First-principles data

[SevenNet-0 (machine-learned potential)] Fe6SnGe2Si3 (space group P3m1): cell volume (Z = 1) = 168.5 Å³
[revTPSS] Li2N3Br (space group P4/mbm): cell volume (12 atoms) = 176.6 Å³
[PBEsol] Ni3AuIn2 (space group I4mm): cell volume (12 atoms) = 186.5 Å³
[HSE06] LaPtNiSn (space group R3m): cell volume (hexagonal axes) = 256.6 Å³, number of atoms in the cell = 12
[LDA] CdMg3S3Se (space group R3m): cell volume (hexagonal axes) = 556.9 Å³, number of formula units Z = 3
[HSE06] Cu2PtNiAl2 (space group P4mm): cell volume = 77.52 Å³, number of atoms in the cell = 6
[r2SCAN] fluorite neptunia: cell volume = 160.0 Å³, number of atoms in the cell = 12
[r2SCAN+rVV10] Mg2CdZn2Te5 (space group I-4m2): cell volume = 629.4 Å³, number of formula units Z = 2, volume per atom = 31.47 Å³
[r2SCAN+U+rVV10] manganous ferrite (space group P-3m1): cell volume = 79.52 Å³, number of atoms in the cell = 7
[r2SCAN] Rb2NbOBr5 (space group I4mm): cell volume = 587.2 Å³, number of atoms in the cell = 18
[r2SCAN] VCo2NiSi5 (space group Imm2): cell volume (Z = 2) = 231.1 Å³
[PET-OMAD-S (machine-learned potential)] Ba3Zn2 (space group P-3m1): cell volume = 191.7 Å³, number of atoms in the cell = 5